Computed values

* TiPtSe3Te (P3m1), with the lattice vectors of HfPtSe3Te: HSE06+D3(BJ) lowest zone-centre optic mode frequency (negative when imaginary) 29.90 cm-1
* Ti3Mo3Ge2Si (P-62m): r2SCAN meta-GGA lowest zone-centre optic mode frequency (negative when imaginary) 126.9 cm-1
* Cs3F2Br (P-3m1), (10-10)-plane biaxial strain: -3%: DFT (PBEsol) lowest zone-centre optic mode frequency (negative when imaginary) 39.42 cm-1, ε∞ (isotropic average) 2.659, orientationally averaged refractive index in the long-wavelength limit 1.631
* cadmium hafnate (R-3), with the lattice vectors of MgHfO3: DFT (PBEsol) lowest zone-centre optic mode frequency (negative when imaginary) 113.5 cm-1, ε∞ (isotropic average) 4.759, orientationally averaged refractive index in the long-wavelength limit 2.181, optical birefringence (extraordinary minus ordinary) -0.109
* ScGaAl2N4 (P-42m): MACE-MPA-0 (machine-learned potential) lowest zone-centre optic mode frequency (negative when imaginary) 194.2 cm-1
* C11H12FIN4O3 (P1), at 0.5 GPa: r²SCAN+D3(BJ) lowest zone-centre optic mode frequency (negative when imaginary) 48.40 cm-1
* Au5SiP (P4/mmm): PET-OMat-S (machine-learned potential) lowest zone-centre optic mode frequency (negative when imaginary) -62.45 cm-1
* In2MnCdF6 (Fm-3m), with the lattice vectors of In2MnZnF6: HSE06 hybrid DFT lowest zone-centre optic mode frequency (negative when imaginary) -86.67 cm-1
* HgGaSbTe (R3m): PET-MAD-S 1.6 (machine-learned potential) lowest zone-centre optic mode frequency (negative when imaginary) 27.63 cm-1, directionally averaged lattice thermal conductivity κL at 300 K 2.465 W m-1 K-1, 300 K lattice thermal conductivity (LTC) transverse to the c axis 2.629 W m-1 K-1, lattice thermal conductivity parallel to c (300 K) 2.138 W m-1 K-1, lattice thermal conductivity (κxx + κyy + κzz)/3 at 300 K with one isotope per element 2.488 W m-1 K-1
* Ca2RhAgGa (Imm2): HSE06 hybrid DFT lowest zone-centre optic mode frequency (negative when imaginary) 89.34 cm-1
* LaHSe2 (P21/m), with the lattice vectors of LaHS2: r2SCAN meta-GGA lowest zone-centre optic mode frequency (negative when imaginary) 51.72 cm-1, ε∞ (isotropic average) 6.275, orientationally averaged refractive index in the long-wavelength limit 2.505
* LaCN2Cl (P21/m): DFT (PBEsol) lowest zone-centre optic mode frequency (negative when imaginary) 75.51 cm-1, ε∞ (isotropic average) 4.907, orientationally averaged refractive index in the long-wavelength limit 2.215